{"compound": "monoclinic HfZr2TiN4", "space_group": "C2", "method": "r²SCAN+SOC", "D(E) averaged from about 0.4 eV below to about 0.4 eV above EF [states/eV per atom]": 0.353}
{"compound": "cubic Ni2ZnGe", "space_group": "Fm-3m", "method": "r²SCAN", "D(E) averaged from about 0.2 eV below to about 0.2 eV above EF [states/eV per atom]": 0.447, "average vF [10⁵ m/s]": 6.801, "orientationally averaged unscreened plasma frequency [eV]": 6.962, "mean ρ0 × λ over crystal directions [10⁻¹⁶ Ω m²]": 7.176}
{"compound": "cubic NbCoIrAl", "space_group": "F-43m", "method": "r²SCAN", "ε″ (interband, 3 eV)": 32, "ε″ (interband, 5 eV)": 13}
{"compound": "orthorhombic Cu3Sn (100)/orthorhombic FeP2 (010) stack", "method": "r²SCAN+rVV10", "remark": "this method failed a lab check: work of separation", "ideal work of separation [J/m²]": 2.27}
{"compound": "C2/m Gd3BiO3(100) on Fd-3m Ge(100)", "method": "r²SCAN+rVV10", "minimum interfacial distance [Å]": 2.78, "interface dipole Δ [eV]": -1.72}
{"compound": "orthorhombic Ba2SnMo2N4", "space_group": "Cmcm", "method": "r²SCAN", "remark": "the magnetic order is undecided", "magnetization M [μ_B/atom]": 0.13}
{"compound": "monoclinic As2SeS2", "space_group": "P21/c", "system": "at 300 K", "method": "r²SCAN+rVV10", "phonon frequency below which 50% of the heat is carried [cm-1]": 31, "phonon frequency below which 90% of the heat is carried [cm-1]": 104}
{"compound": "cubic KY3F10", "system": "Mg incorporated on the Y sublattice (MgY)", "method": "r²SCAN with HSE06 band edges", "E_ZPL (electron capture, initial charge 0) [eV]": 6.02, "reorganization energy for electron capture by the q = 0 defect [eV]": 2.80, "mean phonon energy Eph for capture of an electron by the 0 charge state [meV]": 54, "HR factor S, lower limit (e⁻ capture, charge state 0)": 52.0, "classical NMP barrier (e⁻ capture, initial charge state 0) [eV]": 0.92, "free-to-bound emission peak (radiative electron capture, initial q = 0) [eV]": 3.22}
{"compound": "MgCd2WO6", "space_group": "R3", "system": "+1.5% shear strain between [0001] and [11-20]", "method": "DD-r²SCANH+SOC", "theoretical minimum direct band gap [eV]": 4.769}
{"compound": "tetragonal Ca2Rh3ZnGa4", "space_group": "P-4m2", "method": "r²SCAN", "Ca 3d PDOS at EF (states/eV/Ca atom)": 0.31, "Rh 4d PDOS at EF (states/eV/Rh atom)": 0.54, "Zn 3d PDOS at EF (states/eV/Zn atom)": 0.019, "Ga 4s PDOS at EF (states/eV/Ga atom)": 0.076, "Ga 4p PDOS at EF (states/eV/Ga atom)": 0.45}
{"compound": "Sr2HgAs2", "space_group": "Cmc21", "method": "r²SCAN+rVV10", "κL along the highest-κ direction at room temperature (r2SCAN, BTE) [W/mK]": 1.55}
{"compound": "trigonal La6Al2SiS14", "space_group": "P3", "system": "hole-type charge carriers", "method": "HSE06 + SOC", "thermopower S with 1e+18 carriers/cm³ at 900 K [uV/K]": 672, "thermopower S with 1e+19 carriers/cm³ at 900 K [uV/K]": 474, "thermopower S with 1e+20 carriers/cm³ at 900 K [uV/K]": 280, "thermopower S with 1e+21 carriers/cm³ at 900 K [uV/K]": 111}
{"compound": "Hf3GeN2", "space_group": "P63/mmc", "method": "r²SCAN", "average net Bader charge per Hf atom [e]": 1.71, "average net Bader charge per Ge atom [e]": -1.16, "average net Bader charge per N atom [e]": -1.98}
{"compound": "triclinic BaIrO4", "space_group": "P-1", "method": "r²SCAN", "magnetization M [μ_B/atom]": 0.00}
{"compound": "Fe0.125Ga0.875As", "space_group": "F-43m", "system": "random-alloy phase", "method": "HSE", "remark": "HSE06's gap comes out narrower than the semilocal one, so one of them is wrong", "theoretical VBM–CBM gap [eV]": 0.11}
{"compound": "tetragonal ScCoNiSi2", "space_group": "I-4m2", "method": "r²SCAN", "net magnetization [T]": 0.20, "degree of spin polarisation at the Fermi energy [%]": 21}
{"compound": "triclinic MgMnTa2Se6", "space_group": "P1", "method": "r²SCAN+rVV10", "formation energy from the elements [eV per atom]": -1.00}
{"compound": "Ba2Pb2Sb2O", "space_group": "I4/mmm", "method": "N12", "remark": "without LO-TO splitting", "highest phonon wavenumber at q = 0 (without LO–TO splitting) [cm-1]": 252}
{"compound": "Fe (100)/1L-WSi2N4 contact", "method": "r²SCAN+rVV10 with HSE06 band edges", "remark": "this method failed a lab check: a barrier's change between two contacts, against spectra", "n-type barrier height [eV]": 0.211, "p-type barrier height [eV]": 2.484}
{"compound": "ZrF2", "space_group": "P63/mmc", "method": "r²SCAN+rVV10", "magnetization M [μ_B/atom]": 0.00}
{"compound": "amorphous 52.7In2O3-32.1SnO2-15.3ZnO (mol%)", "method": "r²SCAN+rVV10", "remark": "a learned potential made the glass; this method failed its lab check; its conductivities tend to be low", "100 K thermal conductivity by the Allen-Feldman (AF) method [W/mK]": 0.444, "150 K thermal conductivity by the Allen-Feldman (AF) method [W/mK]": 0.581, "200 K thermal conductivity by the Allen-Feldman (AF) method [W/mK]": 0.675, "250 K thermal conductivity by the Allen-Feldman (AF) method [W/mK]": 0.740, "400 K thermal conductivity by the Allen-Feldman (AF) method [W/mK]": 0.838, "500 K thermal conductivity by the Allen-Feldman (AF) method [W/mK]": 0.867}
{"compound": "orthorhombic W2Co3Al", "space_group": "Cmmm", "system": "-2.4% biaxial strain in the (001) plane", "method": "HSE", "remark": "without LO-TO splitting", "highest phonon wavenumber at q = 0 (without LO–TO splitting) [cm-1]": 484}
{"compound": "orthorhombic La5RhGa2", "space_group": "Pbam", "method": "r²SCAN", "bare conduction-electron plasma energy Ep [eV]": 1.95, "smallest principal value of unscreened ħω_p [eV]": 1.86, "first (lowest) plasmon energy [eV]": 11.79, "Q_LSP (−ε′/ε″) at 633 nm": 0.15, "total solar absorptance of an opaque surface [%]": 41, "visible transmittance T_vis at a film thickness of 10 nm [%]": 25}
{"compound": "tetragonal Ta5AlGe2", "space_group": "I4/mcm", "method": "r²SCAN", "formation energy from the elements [eV per atom]": -0.41}
{"compound": "tetragonal PrNi2B2C", "space_group": "I4/mmm", "method": "r²SCAN", "Δa/a (%) per 1% ΔV/V": 0.30, "percent c-axis strain at 1% volumetric strain": 0.40}
{"compound": "LiNbO3-type ZnTiO3", "space_group": "R3c", "system": "holes", "method": "HSE06 + SOC", "thermopower S with 1e+18 carriers/cm³ at 900 K [uV/K]": 843, "thermopower S with 1e+19 carriers/cm³ at 900 K [uV/K]": 645, "thermopower S with 1e+20 carriers/cm³ at 900 K [uV/K]": 447, "thermopower S with 1e+21 carriers/cm³ at 900 K [uV/K]": 257}
{"compound": "cubic Y3InO6", "space_group": "Ia-3", "method": "r²SCAN", "shear modulus G [GPa]": 60, "Young's modulus E [GPa]": 159}
{"compound": "Ba5Al5Pb", "space_group": "P-6m2", "method": "PBEsol + SOC", "superconducting gap Δ [meV]": 0.026, "λL [nm]": 110, "coherence length ξ [nm]": 2100, "phonon-enhanced Sommerfeld coefficient [mJ/(K² mol of formula units)]": 15, "D(EF) including both spins [per eV per atom]": 0.41, "Drude plasma energy [eV]": 2.2}
{"compound": "monoclinic Ti2V4Al3C3", "space_group": "C2/c", "method": "r²SCAN", "mean atomic volume [Å³/atom]": 12.4}
{"compound": "orthorhombic disilicon dinitride oxide (Si2N2O)", "space_group": "Cmc21", "system": "P-B pair (PSi–BSi)", "method": "r²SCAN", "metastable ε(0/-) − Ev [eV]": 5.40, "metastable ε(-/2-) − Ev [eV]": 3.72}
{"compound": "monoclinic Cu2CdGeTeSe3", "space_group": "Cm", "method": "r²SCAN+rVV10", "bulk modulus K [GPa]": 64}
{"compound": "tetragonal Ni5RuPt4", "space_group": "P4/mmm", "method": "r²SCAN + SOC", "net spin magnetization [T]": 0.34}